Computed values

formula & symmetry & theory & result \\
\hline
CsKAuSb & P21/m & DFT (r2SCAN) & cell volume V 304.2 Å³; number of atoms in the cell 8 \\
O4 Sn1 V1 & Pmc2₁, orthorhombic & DFT (r2SCAN) & cell volume V (Z = 2) 144.8 Å³; volume per atom 12.07 Å³ \\
hexagonal ZnTe & P6₃mc, hexagonal & WC & cell volume V (4 atoms) 112.0 Å³ \\
Al1 Nb1 & C2/m, monoclinic & r2SCAN+SOC & cell volume V 66.71 Å³; number of atoms in the cell 4 \\
B2 CoFe & Pm-3m & DFT (PBE) & cell volume V (Z = 1) 22.92 Å³; volume per atom 11.46 Å³ \\
N2 Sc4 Zr1 & P2₁/m, monoclinic & DFT (r2SCAN) & cell volume V (14 atoms) 236.9 Å³; volume per atom 16.92 Å³ \\
YGaScN3 & Cm & PET-OMAD-S (machine-learned potential) & cell volume V (24 atoms) 338.1 Å³ \\
Ba1 O8 Sr1 W2 & I4̄, tetragonal & DFT (PBEsol) & cell volume V 371.5 Å³; number of formula units Z 2 \\
HfSi2C3 & P3m1 & DFT (r2SCAN) & cell volume V (6 atoms) 72.81 Å³ \\
BaCd(CO3)2 & R-3 & DFT (r2SCAN) & cell volume V (hexagonal axes, 30 atoms) 416.4 Å³ \\
monoclinic Y2O3 & C2/m & DFT (r2SCAN) & cell volume V 412.5 Å³; number of formula units Z 6 \\
Mn6C & P-31m & HSEsol & cell volume V (Z = 1) 65.39 Å³ \\
Al1 K1 Te2 & I4/mcm, tetragonal & r2SCAN+rVV10 & cell volume V 507.4 Å³; number of atoms in the cell 16 \\
Cd1 Mg1 S2 & Cm, monoclinic & hybrid DFT (HSE06) & cell volume V 770.1 Å³; number of formula units Z 8; volume per atom 24.06 Å³ \\
scheelite-type NaIO₄ & - & hybrid DFT (HSE06) & cell volume V (Z = 4) 346.3 Å³ \\
Nb1 S6 Se2 W3 & Amm2, orthorhombic & r2SCAN+D3(BJ) & cell volume V 453.1 Å³; number of formula units Z 2; volume per atom 18.88 Å³ \\
Al1 Ni1 Y1 & P6̄2m, hexagonal & OFR2 & cell volume V (Z = 3) 159.2 Å³ \\
Al5 C20 N4 P1 Si18 & Pm, monoclinic & DFT (r2SCAN) & cell volume V (48 atoms) 497.8 Å³; volume per atom 10.37 Å³ \\
Li1 Mg2 & C2/c, monoclinic & DFT (LDA) & cell volume V (12 atoms) 242.8 Å³ \\
O2 Pb1 Rb2 & P2₁2₁2₁, orthorhombic & DFT (r2SCAN) & cell volume V 499.2 Å³; number of atoms in the cell 20; volume per atom 24.96 Å³ \\
NiBO3 & R-3 & DFT (r2SCAN) & cell volume V (hexagonal axes) 246.9 Å³; number of formula units Z 6 \\
B1-MoN & Fm-3m & optB88-vdW & cell volume V 82.23 Å³; number of atoms in the cell 8; volume per atom 10.28 Å³ \\
Al3 As2 Ga2 N3 & C2, monoclinic & DFT (r2SCAN) & cell volume V 295.4 Å³; number of formula units Z 2 \\
Ag3 Br6 Cl1 I2 & C2/m, monoclinic & PET-OMAD-S (machine-learned potential) & cell volume V 698.5 Å³; number of formula units Z 2; volume per atom 29.11 Å³ \\